Bi1 Gd1 O8 Sr4 [P2/m, monoclinic] was studied in r2SCAN, where its electric field gradient V_zz at Gd equals 11.6 ×10²¹ V/m², its EFG asymmetry (Gd) equals 0.15, its Gd quadrupolar coupling magnitude equals 355 MHz, its highest nuclear quadrupole resonance frequency of gadolinium equals 178 MHz, its electric field gradient V_zz at Bi equals -50.4 ×10²¹ V/m² and its EFG asymmetry (Bi) equals 0.62.
Within r2SCAN, BaZr(BO3)2 [R-3c] (at 300 K) is found to have a frequency below which phonons contribute 50% of κ_L in 100 nm grains of 74 1/cm and a frequency below which phonons contribute 90% of κ_L in 100 nm grains of 245 1/cm.
In1 Sb2 Sn1 [R-3m, rhombohedral] was studied in r2SCAN, where its formation enthalpy equals -0.02 eV atom⁻¹.
Within r2SCAN, Hf5O2N5 [C2/m] is found to have a formation enthalpy of -2.32 eV atom⁻¹.